DFT results

Calculations on ScTi5 in No. 189 with r2SCAN yield a resistivity from phonons at 300 K (in the basal plane) of 55.39 μΩ cm, a resistivity from phonons at 300 K (along c) of 69.30 μΩ cm, an electron-phonon coupling constant λ of 0.452 and an electrons' mean free path at 300 K of 2.865 nm.